Calculated properties

Task: estimate the r²SCAN+U result for monoclinic CeCl₆InTl₂ [P2₁/c, no. 14].
Answer: magnetic moment per atom 0.10 μB per atom

Task: estimate the DD-RSH-CAM result for a vanadium substitutional on As in monoclinic AsCdCsSe₃ [P2₁/c, no. 14].
Answer: charge-state transition level (−1/−2) referenced to the VBM 2.58 eV, charge-state transition level (−1/−2) under the CBM 0.90 eV, charge-state transition level (−2/−3) referenced to the VBM 2.92 eV and charge-state transition level (−2/−3) under the CBM 0.56 eV

Q: What does r²SCAN+U give for orthorhombic FeMnO₈P₂ [Pmc2₁, no. 26]?
A: The E_above_hull is 11 meV atom⁻¹ and the ρ is 3.65 g/cm3.

Q: What does r²SCAN+rVV10 give for a-Sn₂₅.₄Zn₉.₂Ga₂.₂O₆₃.₂ (remark: a learned potential made the glass)?
A: The mass density is 6.44 g/cm3.

Q: What does r²SCAN give for MgZrRhGa [F-43m]?
A: The reflectance at 450 nm is 42 %, the reflectance at 550 nm is 46 %, the reflectance at 633 nm is 48 % and the reflectance at 650 nm is 49 %.

Task: estimate the r²SCAN+U+rVV10 result for trigonal Cl₆FeMnTl [P312, no. 149].
Answer: EFG V_zz (Tl) -5.20 ×10²¹ V/m², η_Q(Tl) 0.00, EFG V_zz (Mn) 0.51 ×10²¹ V/m², η_Q(Mn) 0.01, Mn quadrupolar coupling constant C_Q (absolute value) 4.08 MHz and highest zero-field quadrupole resonance frequency of the Mn nuclei 1.22 MHz

Q: What does r²SCAN give for zinc metagermanate ilmenite?
A: The √⟨u²⟩ per Cartesian component for Zn at 298 K is 0.078 Å, the √⟨u²⟩ per Cartesian component for Ge at 298 K is 0.060 Å and the √⟨u²⟩ per Cartesian component for O at 298 K is 0.071 Å.

Q: What does EAM (force field) give for tetragonal AuTa [P4/nmm, no. 129] (uniaxial strain ∥ [100]: +1.2%)?
A: The lowest q = 0 optical phonon frequency ν_opt (minus sign if imaginary) is 45.83 cm^-1.

Q: What does r²SCAN+rVV10 give for a (112̄0)-oriented surface of trigonal PSScZn [P3m1, no. 156]?
A: The E_surf is 1.04 J/m^2.

Task: estimate the r²SCAN+rVV10 result for monoclinic C₁₈H₁₅ClO₄ [P2₁, no. 4].
Answer: volume 10.2 A^3/atom

Q: What does DFT-LDA give for rhombohedral Bi₂CuO₆Ru [R3, no. 146] (under 2 GPa) (remark: not the ground state)?
A: The density of electronic states g(E) within roughly 0.2 eV on either side of the Fermi level is 0.722 states/eV per atom and the max. atomic spin moment m_s is 0.001 μ_B.

Task: estimate the HLE16 result for KSrHgSb [F-43m].
Answer: mean high-frequency relative permittivity 11.31, n_∞ (orientational average) 3.364 and linear birefringence (e-ray index minus o-ray index) 0.000